Computed values

| compound | symmetry | method | result |
|---|---|---|---|
| In6Al2PtO8 | Fm-3m | DFT-PBEsol | volume of the conventional unit cell (68 atoms) 984.0 Å³ |
| Zr<sub>2</sub>PdAl<sub>2</sub> | #127 | DFT-PBEsol | volume of the unit cell 180.8 Å³; number of atoms in the cell 10; volume per atom 18.08 Å³ |
| Ta<sub>4</sub>Pd<sub>3</sub>Pt | #42 | SOGGA | volume of the unit cell (32 atoms) 503.1 Å³ |
| CdPb2SeTe2 | P3m1 | DFT-PBE | unit cell volume (6 atoms) 247.0 Å³ |
| Ti4InSiN2 | P-6m2 | DFT (r2SCAN) | volume of the conventional unit cell 106.4 Å³; number of formula units Z 1 |
| BaAgAu<sub>2</sub> | #166 | DFT (r2SCAN) | volume of the conventional unit cell (hexagonal axes, 12 atoms) 317.5 Å³ |
| CrSeI | #216 | r²SCAN+rVV10 | volume of the conventional unit cell (Z = 16) 1291 Å³ |
| tetrataenite (FeNi) | - | AM05 | unit cell volume 21.43 Å³; number of formula units Z 1; volume per atom 10.71 Å³ |
| TaCo | #62 | PET-OMat-S (machine-learned potential) | unit-cell volume (Z = 4) 114.9 Å³; volume per atom 14.36 Å³ |
| GdFe<sub>2</sub>Ge<sub>2</sub> | #139 | DFT (r2SCAN) | cell volume V (10 atoms) 168.9 Å³ |
| Sb4SeS | Pc | MACE-MPA-0 (machine-learned potential) | cell volume V 349.8 Å³; number of atoms in the cell 12 |
| CsTbZnO<sub>3</sub> | #63 | DFT (r2SCAN) | volume of the conventional unit cell 437.8 Å³; number of atoms in the cell 24; volume per atom 18.24 Å³ |
| Pb3FeSb8O24 | P-31m | r²SCAN+U+rVV10 | unit cell volume 498.2 Å³; number of atoms in the cell 36 |
| Ga<sub>5</sub>P<sub>4</sub>Sb | #44 | SG4 | volume of the unit cell 427.9 Å³; number of formula units Z 2; volume per atom 21.40 Å³ |
| Rb<sub>3</sub>GdF<sub>6</sub> | #87 | DFT (r2SCAN) | volume of the conventional unit cell 425.6 Å³; number of atoms in the cell 20 |
| K11Bi5O12 | Cm | r²SCAN+rVV10 | unit cell volume 1177 Å³; number of formula units Z 2 |